Calculated properties

Within r2SCAN meta-GGA, YbMnSiO5 in P-1 is found to have an energy of the lowest non-altermagnetic order relative to the lowest altermagnetic order of -4.9 meV per magnetic atom.